Simulation summary

r²SCAN+U run on Fe5O3F7 (C2) finished: spacing between the uppermost valence band and the next one of like spin = 0.08 eV, energy separation between the spin-up and spin-down valence-band maxima = 0.21 eV
r2SCAN run on Eu7Cl2F12 (P-6) finished: spacing between the uppermost valence band and the next one of like spin = 0.00 eV